At the DFT (r2SCAN) level, NiPt4Ga2 (Ibam, No. 72) (remark: the magnetic order is undecided) shows an energy change from FM to the most stable non-FM ordering of 1 meV per magnetic atom.